Simulation summary

When As on S's site in PtS2 (R-3m) is calculated with r²SCAN+rVV10 with HSE06 band edges (remark: further charges may be stable), the zero-phonon energy for electron capture at a centre of charge 0 is 1.20 eV, the d$_{FC}$ (electron capture, initial charge state 0) is 0.11 eV, the average phonon energy for electron capture in charge state 0 is 22 meV, the Huang–Rhys factor (lower bound) for electron capture in the 0 charge state is 4.9, the classical electron capture barrier ΔE$_b$ (initial charge 0) is 2.73 eV and the emission peak energy for radiative electron capture in charge state 0 is 1.09 eV.